Computed values

When rhombohedral RbK2InCl6 (rubidium potassium indium chloride) (space group R3) is calculated with r2SCAN+rVV10, the electron effective mass mn* (density of states) is 0.77 m₀, the NC (300 K) is 1.7e+19 per cm³, the energy difference between the first and second conduction bands is 2.07 eV, the hole effective mass mh* is 25 m₀, the DOS effective mass m*_DOS (holes) is 32 m₀ and the effective DOS Nv (T = 300 K) is 4.4e+21 per cm³. We ran r2SCAN meta-GGA on KOsOF4 (space group C2/m) and found that its electron effective mass mn* (density of states) is 14 m₀, its NC (300 K) is 1.3e+21 per cm³, its separation between the lowest conduction band and the next one of the same spin is 0.11 eV, its hole effective mass mh* is 0.71 m₀, its DOS effective mass m*_DOS (holes) is 7.0 m₀ and its effective DOS Nv (T = 300 K) is 4.6e+20 per cm³. We ran r2SCAN meta-GGA on trigonal K3FeNp2O9 (potassium iron neptunium oxide) (space group P-3m1) and found that its electron effective mass mn* (density of states) is 15 m₀, its NC (300 K) is 1.5e+21 per cm³, its separation between the lowest conduction band and the next one of the same spin is 0.00 eV, its hole effective mass mh* is 25 m₀, its DOS effective mass m*_DOS (holes) is 20 m₀ and its effective DOS Nv (T = 300 K) is 2.3e+21 per cm³. When tetragonal Cs2AsOF5 (space group I4mm) is calculated with r2SCAN meta-GGA, the electron effective mass mn* (density of states) is 0.82 m₀, the NC (300 K) is 1.9e+19 per cm³, the energy difference between the first and second conduction bands is 2.99 eV, the hole effective mass mh* is 4.5 m₀, the DOS effective mass m*_DOS (holes) is 16 m₀ and the effective DOS Nv (T = 300 K) is 1.6e+21 per cm³. We ran r2SCAN meta-GGA on beta-FeP4 (space group C2/c) and found that its electron effective mass mn* (density of states) is 1.5 m₀, its NC (300 K) is 4.6e+19 per cm³, its energy difference between the first and second conduction bands is 0.01 eV, its hole effective mass mh* is 0.98 m₀, its DOS effective mass m*_DOS (holes) is 2.9 m₀ and its effective DOS Nv (T = 300 K) is 1.3e+20 per cm³. When monoclinic C14H8Br2 (space group P2_1) is calculated with r2SCAN+rVV10, the electron effective mass mn* (density of states) is 6.5 m₀, the NC (300 K) is 4.2e+20 per cm³, the energy difference between the first and second conduction bands is 0.00 eV, the hole effective mass mh* is 5.4 m₀, the DOS effective mass m*_DOS (holes) is 8.3 m₀ and the effective DOS Nv (T = 300 K) is 6e+20 per cm³. We ran r2SCAN+rVV10 on monoclinic Ca6Bi3P (calcium bismuth phosphide) (space group P2_1/c) and found that its electron effective mass mn* (density of states) is 0.17 m₀, its NC (300 K) is 1.8e+18 per cm³, its energy difference between the first and second conduction bands is 0.06 eV, its hole effective mass mh* is 0.92 m₀, its DOS effective mass m*_DOS (holes) is 1.0 m₀ and its effective DOS Nv (T = 300 K) is 2.5e+19 per cm³. We ran r2SCAN+U on trigonal NaTlWF6 (sodium thallium tungsten fluoride) (space group P-31c) and found that its electron effective mass mn* (density of states) is 15 m₀, its NC (300 K) is 1.5e+21 per cm³, its separation between the lowest conduction band and the next one of the same spin is 0.00 eV, its opposite-spin CB edge relative to the overall CB minimum is 0.92 eV, its hole effective mass mh* is 5.1 m₀ and its DOS effective mass m*_DOS (holes) is 3.9 m₀. When monoclinic BiInTe3 (bismuth indium telluride) (space group P2_1/m) is calculated with r2SCAN+rVV10, the electron effective mass mn* (density of states) is 0.51 m₀, the NC (300 K) is 9e+18 per cm³, the energy difference between the first and second conduction bands is 0.45 eV, the hole effective mass mh* is 0.78 m₀, the DOS effective mass m*_DOS (holes) is 2.0 m₀ and the effective DOS Nv (T = 300 K) is 6.9e+19 per cm³. We ran r2SCAN+U on La3TiO6 (space group Cmc21) and found that its electron effective mass mn* (density of states) is 1.2 m₀, its NC (300 K) is 3.2e+19 per cm³, its separation between the lowest conduction band and the next one of the same spin is 0.28 eV, its opposite-spin CB edge relative to the overall CB minimum is 0.15 eV, its hole effective mass mh* is 23 m₀ and its DOS effective mass m*_DOS (holes) is 15 m₀. We ran r2SCAN meta-GGA on monoclinic K2Bi(CO3)(PO4) (space group P2_1/m) and found that its electron effective mass mn* (density of states) is 3.6 m₀, its NC (300 K) is 1.7e+20 per cm³, its energy difference between the first and second conduction bands is 0.00 eV, its hole effective mass mh* is 1.5 m₀, its DOS effective mass m*_DOS (holes) is 7.2 m₀ and its effective DOS Nv (T = 300 K) is 4.8e+20 per cm³. When monoclinic Tl2CeAg2S4 (thallium cerium silver sulfide) (space group C2/m) is calculated with r2SCAN+rVV10, the electron effective mass mn* (density of states) is 31 m₀, the NC (300 K) is 4.4e+21 per cm³, the energy difference between the first and second conduction bands is 0.02 eV, the hole effective mass mh* is 2.0 m₀, the DOS effective mass m*_DOS (holes) is 2.9 m₀ and the effective DOS Nv (T = 300 K) is 1.2e+20 per cm³. We ran r2SCAN+rVV10 on rhombohedral AgAsP2Se6 (space group R-3) and found that its electron effective mass mn* (density of states) is 4.0 m₀, its NC (300 K) is 2e+20 per cm³, its energy difference between the first and second conduction bands is 0.00 eV, its hole effective mass mh* is 1.5 m₀, its DOS effective mass m*_DOS (holes) is 3.9 m₀ and its effective DOS Nv (T = 300 K) is 1.9e+20 per cm³. We ran r2SCAN+U on monoclinic lithium hexafluorotitanate(III) and found that its electron effective mass mn* (density of states) is 36 m₀, its NC (300 K) is 5.5e+21 per cm³, its separation between the lowest conduction band and the next one of the same spin is 0.00 eV, its opposite-spin CB edge relative to the overall CB minimum is 0.68 eV, its DOS effective mass m*_DOS (holes) is 26 m₀ and its effective DOS Nv (T = 300 K) is 3.4e+21 per cm³. When KBeScSe3 (space group Cmcm) is calculated with r2SCAN meta-GGA, the electron effective mass mn* (density of states) is 1.1 m₀, the NC (300 K) is 2.9e+19 per cm³, the energy difference between the first and second conduction bands is 0.15 eV, the hole effective mass mh* is 0.55 m₀, the DOS effective mass m*_DOS (holes) is 1.1 m₀ and the effective DOS Nv (T = 300 K) is 2.8e+19 per cm³. We ran r2SCAN meta-GGA on Ho3NbO7 (space group P-1) and found that its electron effective mass mn* (density of states) is 3.9 m₀, its NC (300 K) is 2e+20 per cm³ and its energy difference between the first and second conduction bands is 0.08 eV.